DFT results

## orthorhombic ZnSiN2 (Pna21), (100) surface
band alignment in G0W0 (on r²SCAN's bands) results
surface G₀W₀ ionization energy (IE) of the lowest-energy facet: 7.66 eV

## anhydrite (CaSO4) (#63), (100)-oriented surface
band alignment in G0W0 (on r²SCAN's bands) results
surface G₀W₀ ionization energy (IE) of the lowest-energy facet: 10.06 eV
electron affinity χ of the lowest-energy surface from G_0W_0: 0.26 eV

## calcite CaCO3 (10-14)
band alignment in G0W0 (on r²SCAN's bands) results
surface G₀W₀ ionization energy (IE) of the lowest-energy facet: 8.63 eV
electron affinity χ of the lowest-energy surface from G_0W_0: -0.23 eV